Computed values

According to r²SCAN, tetragonal Sc2Pt3Zn (space group P4/nmm) has a volume of the unit cell of 197.3 Å³, a number of formula units Z of 2 and a volume per atom of 16.44 Å³.

At the r²SCAN level, monoclinic KMn3O6 (space group P21/m) shows a volume of the unit cell of 279.2 Å³ and a number of atoms in the cell of 20.

According to r²SCAN, monoclinic Fe5Rh (space group C2/m) has a volume of the unit cell of 147.4 Å³ and a number of formula units Z of 2.

According to GGA-PBEsol, hexagonal YP (space group P63/mmc) has a volume of the unit cell (Z = 2) of 108.2 Å³.

At the r2SCAN+rVV10 level, monoclinic CsBeNpTe3 (space group P21/m) shows a volume of the unit cell (Z = 2) of 445.7 Å³ and a volume per atom of 37.14 Å³.

At the SevenNet-0 (machine-learned potential) level, chalcopyrite CuInSe2 (space group I-42d) shows a volume of the unit cell of 406.9 Å³ and a number of formula units Z of 4.

According to r²SCAN, MgZn2-type EuMg2 has a volume of the unit cell (12 atoms) of 350.2 Å³.

According to PET-MAD-S 1.6 (machine-learned potential), monoclinic Al5InGa2Sb2As6 (space group Pm) has a volume of the unit cell of 401.0 Å³ and a number of formula units Z of 1.

At the SevenNet-0 (machine-learned potential) level, orthorhombic MgCdZn2O4 (space group Cmmm) shows a volume of the unit cell (16 atoms) of 175.2 Å³.

At the r²SCAN level, CdMoN2 (space group P63mc) shows a volume of the unit cell (8 atoms) of 95.30 Å³.

At the r²SCAN level, tetragonal ZrTiBi (space group I4/mmm) shows a volume of the unit cell of 264.0 Å³ and a number of formula units Z of 4.

According to GGA-PBEsol, orthorhombic K2TlInAu4I8 (space group P222) has a volume of the unit cell of 580.2 Å³ and a number of atoms in the cell of 16.

At the GGA-PBE level, fcc In shows a volume of the unit cell of 108.3 Å³ and a number of atoms in the cell of 4.

At the r²SCAN level, L10 ZnPd shows a volume of the unit cell (Z = 1) of 27.98 Å³.

According to HSE12s, SrGaN (space group P4/nmm) has a volume of the unit cell of 111.8 Å³ and a number of formula units Z of 2.

At the rSCAN level, hexagonal KCdP (space group P-6m2) shows a volume of the unit cell (Z = 1) of 84.15 Å³ and a volume per atom of 28.05 Å³.

According to r2SCAN+rVV10, orthorhombic CrTeI (space group Pmmn) has a volume of the unit cell of 180.5 Å³, a number of atoms in the cell of 6 and a volume per atom of 30.09 Å³.

At the r²SCAN level, rhombohedral NaAuBr2 (space group R-3m) shows a volume of the unit cell (hexagonal axes, Z = 3) of 388.3 Å³ and a volume per atom of 32.36 Å³.

At the r²SCAN level, tetragonal Sr2Pd3CuZn4 (space group P-4m2) shows a volume of the unit cell of 195.1 Å³ and a number of atoms in the cell of 10.

According to r²SCAN, hexagonal ordered Sr0.875Ca0.125 (space group P-6m2) has a volume of the unit cell of 437.0 Å³ and a number of atoms in the cell of 8.

According to PET-OMat-S (machine-learned potential), Sn3SSe2 (space group Immm) has a volume of the unit cell (12 atoms) of 322.2 Å³.

At the r2SCAN+rVV10 level, FeMoO4Cl (space group P4/nmm) shows a volume of the unit cell of 232.2 Å³ and a number of atoms in the cell of 14.

At the r²SCAN level, triclinic Mn5(SO4)6 (space group P-1) shows a volume of the unit cell of 449.4 Å³ and a number of atoms in the cell of 35.

According to GGA-PBEsol, orthorhombic La2SbSe (space group Imma) has a volume of the unit cell of 976.2 Å³ and a number of formula units Z of 8.

According to BLYP, tetragonal HfSnO4 (space group P-4m2) has a volume of the unit cell (Z = 1) of 74.00 Å³ and a volume per atom of 12.33 Å³.

At the r²SCAN level, rhombohedral Tb2MgNi9Zn3B3 (space group R-3m) shows a volume of the unit cell (hexagonal axes, Z = 6) of 1341 Å³.

According to r²SCAN, InGa3TiSb5 (space group R3m) has a volume of the unit cell (hexagonal axes) of 920.0 Å³, a number of formula units Z of 3 and a volume per atom of 30.67 Å³.

According to r²SCAN, tetragonal Mg2Bi (space group I4/mmm) has a volume of the unit cell (Z = 4) of 300.6 Å³.

According to B3LYP, B2 NiAl has a volume of the unit cell of 24.16 Å³ and a number of atoms in the cell of 2.

According to MACE-MPA-0 (machine-learned potential), orthorhombic ScGa2 (space group Cmcm) (remark: doubtful: it relaxed to a cell whose proportions differ from the given one's by over 8%) has a volume of the unit cell (12 atoms) of 221.0 Å³.

According to PET-OMat-S (machine-learned potential), orthorhombic Ta3W2Mo3 (space group Imm2) has a volume of the unit cell of 267.3 Å³, a number of formula units Z of 2 and a volume per atom of 16.71 Å³.

At the GGA-PBEsol level, tetragonal Ta2Nb2Co (space group I4/mmm) (remark: doubtful: it relaxed to a cell whose proportions differ from the given one's by over 8%) shows a volume of the unit cell (Z = 2) of 160.0 Å³ and a volume per atom of 16.00 Å³.